crystal; symmetry; case; method; remark; result
V₆WPd; Fmmm, no. 69; -; r2SCAN; -; D(E) averaged from about 0.4 eV below to about 0.4 eV above EF 0.883 states/eV per atom
Ta₂Ir₅RuAl₄; I4/mmm, no. 139; -; r2SCAN; -; D(E) averaged from about 0.4 eV below to about 0.4 eV above EF 0.361 states/eV per atom
MnPdPt₂O₆; Cmmm, no. 65; -; r2SCAN+rVV10; not the ground state; "D(E) averaged from about 0.4 eV below to about 0.4 eV above EF 0.110 states/eV per atom; spin polarization near the Fermi level 11.66 %; largest local spin magnetic moment μ_spin 4.374 μ_B; excess enthalpy over a mechanical mixture of Cmmm MnPt₃O₆ and Cmmm MnPd₃O₆ -31.24 meV atom⁻¹"
Mg2Al3B10; P6/mmm; -; LDA; -; D(E) averaged from about 0.4 eV below to about 0.4 eV above EF 0.105 states/eV per atom
Pd₅Si₂; C2/c, no. 15; -; optPBE-vdW; -; D(E) averaged from about 0.4 eV below to about 0.4 eV above EF 0.338 states/eV per atom
Mg₃PtPd₂; P4/mmm, no. 123; Li_Pd, x_Li = 5.56%; HSE06; -; D(E) averaged from about 0.4 eV below to about 0.4 eV above EF 0.224 states/eV per atom
Fe₅Ni₃B₄; Amm2, no. 38; neutral V_Fe (site 1 of 4), 36 atoms per supercell; r2SCAN; -; "D(E) averaged from about 0.4 eV below to about 0.4 eV above EF 0.523 states/eV per atom; spin polarization near the Fermi level -46.95 %; total spin moment per cell 35.95 μ_B; largest local spin magnetic moment μ_spin 2.696 μ_B"
NaAlSi; P4/nmm, no. 129; neutral V_Na, 24 atoms per supercell; PBEsol; doubtful; D(E) averaged from about 0.4 eV below to about 0.4 eV above EF 0.175 states/eV per atom
Zr4Si3Ge5; Cm; -; HSE06; -; "D(E) averaged from about 0.4 eV below to about 0.4 eV above EF 0.255 states/eV per atom; Voigt–Reuss–Hill shear modulus 92.64 GPa; E_VRH 223.1 GPa; highest phonon frequency at q = 0 for the cell used in the calculation 371.2 cm^-1; Poisson's ratio (Voigt–Reuss–Hill average) 0.204; polycrystalline longitudinal sound velocity 6.226 km s⁻¹"
Hf₅S₃Se₅Te₂; P3m1, no. 156; -; LDA; -; D(E) averaged from about 0.4 eV below to about 0.4 eV above EF 0.230 states/eV per atom
Ti4P3; I-43d; -; SCAN; -; D(E) averaged from about 0.4 eV below to about 0.4 eV above EF 0.657 states/eV per atom
CaPtAl; Pbcm, no. 57; -; PBEsol; -; D(E) averaged from about 0.4 eV below to about 0.4 eV above EF 0.450 states/eV per atom
Ti₄W₄C₅; R3m, no. 160; vanadium-on-titanium substitution (3-fold site), 1 out of 8; SCAN+rVV10; -; D(E) averaged from about 0.4 eV below to about 0.4 eV above EF 0.451 states/eV per atom
NbW₃S₇Se; P3m1, no. 156; +1.5% (0001) biaxial strain, out-of-plane dimension fixed; rev-vdW-DF2; -; "D(E) averaged from about 0.4 eV below to about 0.4 eV above EF 0.215 states/eV per atom; strain energy Es 6.315 meV atom⁻¹; mean in-plane stress σ∥ (positive = tensile) 3.817 GPa"
Cu3Au-type MnNi₃; -; Ir_Ni, 1 out of 24; MS-PBEl; -; "D(E) averaged from about 0.4 eV below to about 0.4 eV above EF 0.722 states/eV per atom; spin polarization near the Fermi level 1.40 %; total spin moment per cell 42.67 μ_B; largest local spin magnetic moment μ_spin 3.557 μ_B"
MoNiAs; P6̄2m, no. 189; -; LDA; -; D(E) averaged from about 0.4 eV below to about 0.4 eV above EF 0.722 states/eV per atom
ordered PdIn₀.₇₅Al₀.₂₅; R3, no. 146; Zn_In, 1 out of 12; HSE06; -; D(E) averaged from about 0.4 eV below to about 0.4 eV above EF 0.291 states/eV per atom
NbWAl; Imma, no. 74; -; PBEsol; -; "D(E) averaged from about 0.4 eV below to about 0.4 eV above EF 0.656 states/eV per atom; highest phonon frequency at q = 0 for the cell used in the calculation 525.5 cm^-1"
Zr₂PtNiSi₄; Cmc2₁, no. 36; ordered Cmc21 structure with 50% unlike-atom pairs; PBEsol; -; "D(E) averaged from about 0.4 eV below to about 0.4 eV above EF 0.483 states/eV per atom; total energy with respect to the Pm-ordered phase -10.43 meV atom⁻¹"
Sr₂TiTaO₆; Fm3̄m, no. 225; -; v2-sregTM; -; D(E) averaged from about 0.4 eV below to about 0.4 eV above EF 0.207 states/eV per atom
Ti10PdSb5; C2; neutral C interstitial, 32-atom cell; PBEsol; -; D(E) averaged from about 0.4 eV below to about 0.4 eV above EF 0.917 states/eV per atom
Nb₃TaTiMo₂; R3̄m, no. 166; superlattice period 2 + 2; r2SCAN+D3(BJ); -; D(E) averaged from about 0.4 eV below to about 0.4 eV above EF 1.000 states/eV per atom
CoPt3; Pm-3m; Na incorporated on the Co sublattice, 1/8 substitution; PBEsol; -; "D(E) averaged from about 0.4 eV below to about 0.4 eV above EF 1.246 states/eV per atom; spin polarization near the Fermi level -41.02 %; total spin moment per cell 19.49 μ_B; largest local spin magnetic moment μ_spin 2.015 μ_B"
CrRh₂Sn; I4/mmm, no. 139; -1% uniaxial deformation along [110]; TM; -; "D(E) averaged from about 0.4 eV below to about 0.4 eV above EF 0.500 states/eV per atom; largest local spin magnetic moment μ_spin 2.816 μ_B"